DFT results

RbCoTiSe3 in P21/m
functional: r2SCAN
cell volume: 295.0 Å³
number of atoms in the cell: 12

GeP in P-3m1
functional: r²SCAN+D3(BJ)
remark: doubtful: it relaxed to a cell whose proportions differ from the given one's by over 8%
cell volume: 86.81 Å³
number of formula units Z: 2

monoclinic Hf5TiC6 in C2/m
functional: PET-MAD-S 1.6 (machine-learned potential)
cell volume: 291.5 Å³
number of formula units Z: 2
volume per atom: 12.14 Å³

monoclinic LiVS2 (lithium vanadium disulfide) in C2/m
functional: PBEsol
cell volume (Z = 2): 115.7 Å³

rhombohedral HgZn4SeS2Te2 in R3m
functional: PET-OMAD-S (machine-learned potential)
cell volume (hexagonal axes, 30 atoms): 727.2 Å³

monoclinic MoSn3As6 in P2_1
functional: r²SCAN+rVV10
cell volume (80 atoms): 1739 Å³

monoclinic Ba3LaO4 in C2/m
functional: vdW-DF2
cell volume: 342.8 Å³
number of atoms in the cell: 16

rock-salt GaAs in Fm-3m
functional: GFN1-xTB (tight binding)
cell volume: 156.8 Å³
number of atoms in the cell: 8

Ba2Pd4AuP3 in P-4m2
functional: SevenNet-l3i5 (machine-learned potential)
cell volume: 206.5 Å³
number of atoms in the cell: 10

monoclinic CaNi2MnO6 in C2
functional: r2SCAN
cell volume: 231.2 Å³
number of atoms in the cell: 20

tetragonal Hf4TaFe5 in P4/mmm
functional: r2SCAN
cell volume (10 atoms): 152.1 Å³

rhombohedral Cs2Cd2Br3Cl3 in R-3m
functional: LDA
cell volume (hexagonal axes): 868.4 Å³
number of formula units Z: 3

Ga4As3Bi in P-43m
functional: r²SCAN0
cell volume (Z = 1): 194.3 Å³
volume per atom: 24.29 Å³

hexagonal AlBAs2 in P-6m2
functional: LDA
cell volume (12 atoms): 219.3 Å³

ScPd5P in P4/mmm
functional: r2SCAN
cell volume (Z = 1): 107.5 Å³
volume per atom: 15.35 Å³

tetragonal CaEr3Ir7Si7 in P4/nmm
functional: r2SCAN
cell volume (36 atoms): 603.0 Å³
volume per atom: 16.75 Å³

MnPt2Ga2 in Pmmn
functional: r2SCAN
cell volume: 163.9 Å³
number of atoms in the cell: 10
volume per atom: 16.39 Å³

tetragonal LaPt2AlSn in P4/nmm
functional: r2SCAN
cell volume: 211.8 Å³
number of formula units Z: 2

hexagonal LaZnSn in P-6m2
functional: r2SCAN
cell volume (Z = 2): 158.5 Å³
volume per atom: 26.41 Å³

tetragonal NbCrN in P4/nmm
functional: PBE
cell volume: 67.29 Å³
number of atoms in the cell: 6
volume per atom: 11.22 Å³

rhombohedral Hf2V3Mn in R-3m
functional: r2SCAN
cell volume (hexagonal axes): 279.2 Å³
number of formula units Z: 3

hexagonal Ti4SiC2S in P-6m2
functional: r2SCAN
cell volume (Z = 1): 101.6 Å³

monoclinic ZrTaVIr3Sn2Bi in Cm
functional: r2SCAN
cell volume (Z = 2): 364.1 Å³

BaCa4Te5 in R-3m
functional: r²SCAN+rVV10
cell volume (hexagonal axes): 1021 Å³
number of atoms in the cell: 30